Computed values

CdSnGe2O6(001) slab in C2/c, no. 15, 7.9 Å thick film; GGA-PBEsol; mean NN distance 1.817 Å; distance between the top and bottom atomic planes of the slab 6.517 Å; closest atom–atom distance 1.679 Å
WMo2S6, isolated sheet, +4.5% in-plane biaxial strain; HSE06; mean NN distance 2.423 Å; height difference Δz between the highest and lowest atoms 3.013 Å; shortest bond length from Mo to its first coordination sphere 2.430 Å; maximum first-shell Mo–neighbour separation r_max 2.430 Å
C6H8Cl6Cu2N4 in P-1, no. 2, (001)-plane biaxial strain: -2.4%, cell clamped out of plane; r2SCAN+D3(BJ) (remark: not the ground state); mean NN distance 1.418 Å; shortest bond length from Cl to its first coordination sphere 1.990 Å; maximum first-shell Cl–neighbour separation r_max 2.637 Å
TaCoGe in P4/nmm, no. 129, +1.5% [001] uniaxial strain, lateral dimensions fixed; r²SCAN; mean NN distance 2.476 Å; shortest bond length from Ta to its first coordination sphere 2.661 Å; maximum first-shell Ta–neighbour separation r_max 2.784 Å
Al4InP2Sb3 in Imm2, no. 44, +1.5% [001] uniaxial strain, lateral dimensions fixed; HSE06; mean NN distance 2.501 Å; shortest bond length from Al to its first coordination sphere 2.384 Å; maximum first-shell Al–neighbour separation r_max 2.686 Å
MgAg2Al2 in C2/m, no. 12, (001)-plane biaxial strain: +3.6%, cell clamped out of plane; r²SCAN; mean NN distance 2.803 Å; shortest bond length from Ag to its first coordination sphere 2.747 Å; maximum first-shell Ag–neighbour separation r_max 3.105 Å
Hf5Zr2N2(010) slab in C2/m, no. 12, 8.8 Å thick film; r²SCAN; mean NN distance 2.222 Å; distance between the top and bottom atomic planes of the slab 7.082 Å; closest atom–atom distance 2.157 Å
ordered Zr0.5Ti0.5S3 in Pm, no. 6, sheared by +1.8% between the [010] and [001] axes; r2SCAN+D3(BJ); mean NN distance 2.289 Å; shortest bond length from Zr to its first coordination sphere 2.569 Å; maximum first-shell Zr–neighbour separation r_max 2.708 Å